Simulation summary

With r²SCAN, we obtain for intermetallic Cr9Ru4 (R-3m, No. 166) a DOS(EF) of 1.00 per eV per atom.
Calculations on intermetallic Mg2Ni2Al3 (C2/m, No. 12) with r²SCAN yield a DOS(EF) of 0.28 per eV per atom.
With r²SCAN, we obtain for intermetallic NbCoRh (Ima2, No. 46) a DOS(EF) of 0.59 per eV per atom.
With r²SCAN, we obtain for intermetallic ScHfFeCo (F-43m, No. 216) a DOS(EF) of 0.29 per eV per atom.
Calculations on scandium iron aluminum boride (Sc2Fe5AlB2) (P4/mbm, No. 127) with r²SCAN yield a DOS(EF) of 0.48 per eV per atom.
Calculations on intermetallic Mg2PdAu8 (C2/m, No. 12) with r²SCAN yield a DOS(EF) of 0.26 per eV per atom.
Calculations on intermetallic ScMgNi10 (Pmmm, No. 47) with r²SCAN yield a DOS(EF) of 0.77 per eV per atom.
With r²SCAN, we obtain for intermetallic PdInGa3 (P2_1/m, No. 11) a DOS(EF) of 0.28 per eV per atom.